DFT results

Formula, Symmetry, System, Method, Remark, Result
Sn3As2S6, P-3, hole transport, r2SCAN+SOC, "The undoped crystal's own electrons and holes change the coefficient by 10 μV/K or more up to 10¹⁸ per cm³ at 600 K and up to 10¹⁹ at 900 K, and the second set's often at heavier doping and lower temperature too. Those values hang on the gap, and on giving electrons and holes the same relaxation time. r2SCAN usually makes a gap too narrow. HSE06 gives these bands a gap of 0.76 eV", Seebeck coefficient at 900 K and a carrier concentration of 1e+18 cm⁻³ 102 uV/K; Seebeck coefficient at 900 K and a carrier concentration of 1e+19 cm⁻³ 199 uV/K; Seebeck coefficient at 900 K and a carrier concentration of 1e+20 cm⁻³ 110 uV/K
TiPd3Cu, Cmcm, -, r2SCAN, -, average imaginary part of the interband relative permittivity (800–2500 nm) 35
Rb4Pa3US12, Im-3m, -, r2SCAN+rVV10, -, principal EFG component V_zz at the Rb site -0.173 ×10²¹ V/m²; EFG asymmetry (Rb) 0.00; size of the Rb NMR quadrupolar coupling C_Q 0.558 MHz; highest nuclear quadrupole resonance frequency of rubidium 0.279 MHz
gamma-Ge3N4, -, "C(N) defect, in equilibrium with the phases into which the crystal would decompose", r2SCAN with HSE06 band edges, -, defect formation energy at the valence band maximum (q = 0) 3.38 eV; defect formation energy at the valence band maximum (q = -1) 4.68 eV
YPd2Ge, Pnma, "(101) surface, ending in Y over Y and Pd2Ge", r2SCAN, -, outward shift δz of outer Y atoms with respect to mid-slab -0.21 angstrom
InIrO4, P21/c, -, HSE06, -, electron effective mass 1.40 m_0
RbKMg2P2, P4mm, -, r2SCAN+rVV10, -, VB1–VB2 splitting 0.00 eV
Fr3Li2F5, Fmm2, -, r2SCAN, -, distance to the convex hull 56 meV/atom; crystal density 6.28 g cm⁻³; formation energy with SOC -2.873 eV/atom
amorphous Si0.1B0.52N0.15H0.23 (2.345 g/cc), -, -, r2SCAN+rVV10, a learned potential made the glass, "vibrational specific heat (harmonic, T = 500 K) 1.53 J/g·K; vibrational specific heat (harmonic, T = 600 K) 1.68 J/g·K"
NaV2O4, C2/c, -, HSE06, -, theoretical band gap 1.2 eV
Be3P2, P42/nmc, -, r2SCAN, -, net magnetization 0.0 Bohr magnetons per atom
ordered In0.5Al0.5Sb, P-4m2, -, r2SCAN+rVV10, -, atomic volume 32 Å3/atom
Na6CoSe4, P63mc, "neutral V(Se) defect (7-fold site), 44-atom cell", CAM-B3LYP, doubtful, theoretical largest E_g near the Fermi energy 2.085 eV; total magnetic moment per cell 10 μ_B
Ti3NiIr2ZnAl2, Amm2, -, r2SCAN, -, per-atom electron population of the occupied Zn(3d) states 9.9; DOS-weighted average of E − E_F over occupied Zn 3d states -7.25 eV; per-atom electron population of the occupied Al(3p) states 2.5; DOS-weighted average of E − E_F over occupied Al 3p states -3.37 eV
Cs2Er2HfTe6, C2/m, -, r2SCAN+rVV10, -, atomic volume 39 Å3/atom
NdNiSi2, Cmcm, -, r2SCAN, -, shortest Ni–Si bond length 2.30 angstrom; shortest Nd–Si bond length 3.09 angstrom